TiLaSbO6 in Pna21
functional: r²SCAN
energy above hull: 0.0 meV/atom
cohesive energy: 5.98 eV/atom
density: 5.92 g/cm³
formation energy with spin-orbit coupling: -2.846 eV/atom

Au2F5 in C2/c
functional: HSE06
sizes of the largest moments within atomic spheres (Au): 0.26 μB

CuNiSbS3 in P212121, Sn on Sb's site
functional: r2SCAN with HSE06 band edges
transition level above valence band (0/-1): 0.16 eV
transition level below conduction band (0/-1): 1.26 eV

GaPm2SbO7 in Imma
functional: r²SCAN
remark: 4f levels left out
energy above hull: 8 meV/atom
density: 7.06 g/cm³
formation energy with spin-orbit coupling: -2.742 eV/atom